DFT results

VMoNbS6 (space group Cm), +1% biaxial strain in the (001) plane by r2SCAN+D3(BJ) => volume 18.2 Å³/atom
tetragonal Ba₂Cu₄Sn₃Bi (space group P-4m2, tetragonal), +1% isotropic strain within the (100) plane by DFT-r2SCAN => lattice constant c 10.99 Å, density 7.457 g/cm³, mean distance to the nearest neighbour 2.864 Å, shortest distance from Ba to its first shell of neighbours 3.498 Å, longest distance from Ba to its first shell of neighbours 3.908 Å, strain normal to the (100) plane -0.857 %
triclinic C₂₂H₃₀N₄O₂ (space group P-1, triclinic) by r2SCAN+rVV10 => field gradient Vzz (O) 13.6 ×10²¹ V/m², field gradient's asymmetry (O) 0.50, quadrupole coupling size (O) 8.43 MHz, highest NQR line (O) 2.42 MHz
orthorhombic HfMnP (space group Pnma, orthorhombic) by DFT-r2SCAN => nearest neighbours (Mn–P) 2.38 Å, nearest neighbours (Hf–P) 2.63 Å
tetragonal Sc₃RuAg₂ (space group P4/mmm, tetragonal) by DFT-r2SCAN => reflectance (450 nm) 39 %, reflectance (550 nm) 45 %, reflectance (633 nm) 50 %, reflectance (650 nm) 50 %
amorphous Hf₂₄.₃Si₉O₆₆.₇ by r2SCAN+rVV10 (remark: a learned potential made the glass) => harmonic heat capacity (100 K) 0.129 J/(g K), harmonic heat capacity (150 K) 0.192 J/(g K), harmonic heat capacity (200 K) 0.243 J/(g K), harmonic heat capacity (250 K) 0.283 J/(g K), harmonic heat capacity (300 K) 0.313 J/(g K), harmonic heat capacity (400 K) 0.355 J/(g K)
orthorhombic La₅Y₃O₁₂ (space group I2₁2₁2₁, orthorhombic), at T = 300 K by DFT-r2SCAN => frequency below which heat is carried in 100 nm grains (50%) 57 cm-1, frequency below which heat is carried in 100 nm grains (90%) 131 cm-1
NbZrTa2Ge2 (space group I4mm) by WC => density of states within about 0.2 eV of the Fermi level 0.379 states/eV per atom